D8₈ Mn5Si3 was studied in MS2, where its formation enthalpy equals -0.33 eV/atom. In the lab, Mn5Si3 (P63/mcm) shows a formation enthalpy of -48 kcal/mol (D88, 298 K).
LaIr2Zn2 in I4/mmm was studied in MACE-MPA-0 (machine-learned potential), where its formation enthalpy equals -0.46 eV/atom.
Tl3CeY2S6 in C2/m was studied in r2SCAN+rVV10, where its formation enthalpy equals -1.71 eV/atom.
Within r2SCAN+rVV10, Ag16Sn7MoSe16S8 in Pm is found to have a formation enthalpy of -0.25 eV/atom.
Within r²SCAN, CaMnAsH in P4/nmm (remark: doubtful: it includes the strain energy of another functional's geometry) is found to have a formation enthalpy of -0.68 eV/atom.
BaMgPt2In in I-4m2 was studied in SCAN, where its formation enthalpy equals -0.91 eV/atom.
Within r²SCAN, Sr3Ag2 in P4/mbm is found to have a formation enthalpy of -0.23 eV/atom.
Within r²SCAN, Y2Te3 (yttrium(III) telluride) in Fddd is found to have a formation enthalpy of -1.70 eV/atom.
Within r2SCAN+rVV10, C14H12N4PbS2 in Pc is found to have a formation enthalpy of -0.01 eV/atom.
Within r2SCANh, Al5C3N in P6_3mc is found to have a formation enthalpy of -0.50 eV/atom.
Within r²SCAN, TbTmCF2 in P3m1 is found to have a formation enthalpy of -2.75 eV/atom.
Within r2SCAN+rVV10, C12H20N2O5 in P-1 is found to have a formation enthalpy of -0.37 eV/atom.